Simulation summary

formula  space group  system  method  total magnetic moment per atom [μB/atom]
V2PSe2  R-3m  on the lattice of Ti2PSe2  r2SCAN+D3(BJ)  0.44